Simulation summary

HSE06 gives Ni₄Au₃In₃ (P2/m) (remark: doubtful: it includes the strain energy of another functional's geometry) a heat of formation of -0.08 eV/atom. r2SCAN+rVV10 gives TlSnP (P6₃mc) a heat of formation of -0.03 eV/atom. r2SCAN+rVV10 gives Ba₅AlAt₅ (C2/m) a heat of formation of -1.28 eV/atom. r2SCAN gives Sc₄Co₃Ga (P4/mmm) a heat of formation of -0.40 eV/atom. LAK gives Cd4As2I3 (Pa-3) a heat of formation of -0.52 eV/atom. PET-OMat-S (machine-learned potential) gives CsZn₄Sb₂As (P4/mmm) a heat of formation of -0.21 eV/atom. r2SCAN predicts that Mg₂Zr₂Ag (I4/mmm) has a heat of formation of -0.09 eV/atom. r2SCAN gives HfZr₂N₄ (C2/m) a heat of formation of -1.82 eV/atom. r2SCAN+rVV10 predicts that BiHg₂TaO₃F₃ (Pc) has a heat of formation of -2.17 eV/atom. r2SCAN+rVV10 predicts that Rb₃P₂Br₉ (P3̄m1) has a heat of formation of -1.09 eV/atom. r2SCAN gives RuRhZnSb (F4̄3m) a heat of formation of -0.26 eV/atom. r2SCAN+rVV10 gives Zr₂NbRuN₄ (Pmm2) a heat of formation of -1.19 eV/atom. mBEEF predicts that LiTaOsGe (F4̄3m) has a heat of formation of -0.44 eV/atom. r2SCAN+U gives CuMnFe₄O₈ (F4̄3m) a heat of formation of -1.58 eV/atom. r2SCAN predicts that Ca₃Ni₁₄Si (Cmmm) has a heat of formation of -0.18 eV/atom. r2SCAN gives Bi₃SnO₇ (C222₁) a heat of formation of -1.35 eV/atom.